Computed values

With r2SCAN+rVV10, we obtain for AuSeO3 in P-1 a c_v at 298 K of 0.293 J g⁻¹ K⁻¹. With r2SCAN+rVV10, we obtain for (H5O2)(BF4) in P2_1/c a hull distance of 0.0 meV/atom, a cohesive energy of the solid of 4.17 eV/atom and a density of 1.96 g/cc. With r2SCAN, we obtain for KScH2As2O8 in C2/c a mean net atomic charge of K from Bader analysis of 0.89 e, a mean net atomic charge of Sc from Bader analysis of 2.20 e, a mean net atomic charge of H from Bader analysis of 0.64 e, a mean net atomic charge of As from Bader analysis of 2.86 e and a mean net atomic charge of O from Bader analysis of -1.26 e. Calculations on In(SeO3)F in P-1 with HSE06 yield a calculated band gap E_g of 4.6 eV. With r2SCAN+rVV10, we obtain for UIBrF in R3m a N_v at 300 K of 2e+21 cm⁻³, a separation of the two highest valence bands in the VBM spin channel of 0.08 eV and an energy separation between the spin-up and spin-down valence-band maxima of 2.20 eV. Calculations on MnSnS4 in P2/m with vdW-DF-C09 yield a calculated band gap E_g of 0.0 eV. Calculations on MgCrF6 in R-3 (at T = 600 K) with r2SCAN+U yield a phonon thermal conductivity (κ_ph) of 3.3 W m⁻¹ K⁻¹, a lattice thermal conductivity κ_pure of isotopically pure material of 3.3 W m⁻¹ K⁻¹, a polycrystalline lattice thermal conductivity (100 nm grain size) of 3.0 W m⁻¹ K⁻¹, a lattice heat diffusivity of 1.0 mm²/s, a ρc_v of 3.25 MJ/(m³ K) and a heat-capacity-weighted anharmonic linewidth (% of frequency) of 6.1. With r2SCAN, we obtain for Fr2AgGaF6 in Fm-3m a unit-cell edge length a of 8.902 angstrom, a density of 6.946 g/cc, a mean NN distance of 2.227 angstrom and a mean nearest-neighbour (NN) distance of francium for a coordination number of 12 of 3.162 angstrom. With r2SCAN, we obtain for RuSbO4 in P2_1/c a hull distance of 0.0 meV/atom, a cohesive energy of the solid of 4.72 eV/atom, a density of 7.04 g/cc and a ΔE_f with SOC of -1.345 eV/atom. Calculations on the S_Te defect in CdZn4Te4S in Imm2 (4d (0, 0.1, 0.3), growth limit minimizing the defect's ΔH_f) with r2SCAN+rVV10 with HSE06 band edges yield an E_f(q = 0, E_F = E_VBM) of 0.36 eV. With r2SCAN with HSE06 band edges, we obtain for the Ga_Ti defect in MgAl2TiO6 in R3 (in the growth environment that most promotes this defect) (remark: further charges may be stable) a formation energy with the Fermi level at midgap of 0.43 eV. With r2SCAN, we obtain for PbTcO4Cl in Pmn2_1 an avg. Bader vol. (Pb) of 22.1 Å3, an avg. Bader vol. (Tc) of 10.4 Å3, an avg. Bader vol. (O) of 15.0 Å3 and an avg. Bader vol. (Cl) of 28.6 Å3. Calculations on W2VMo in Fm-3m with PBEsol yield a wavenumber of the lowest-lying optical phonon at the Brillouin zone centre (negative if imaginary) of 171.1 cm⁻¹. Calculations on Ta6RhIr in Pm-3 with r2SCAN yield an interband imaginary permittivity ε″ at 0.5 eV of 82, an interband imaginary permittivity ε″ at 0.75 eV of 69, an interband imaginary permittivity ε″ at 1 eV of 52, an interband imaginary permittivity ε″ at 1.25 eV of 39, an interband imaginary permittivity ε″ at 1.5 eV of 41 and an interband imaginary permittivity ε″ at 2 eV of 40. With PBEsol on HSE06 bands + SOC, we obtain for holes in CdSiP2 chalcopyrite (remark: The power factor isn't converged with the carriers' mesh of wavevectors) a drift mobility along the a axis at 300 K of 270 cm2/V·s and a drift mobility along the c axis at 300 K of 480 cm2/V·s. With perturbation theory (r2SCAN), we obtain for Sc2TeS2 in Immm an electronic relative permittivity ε_el provided to AMSET of 8.8.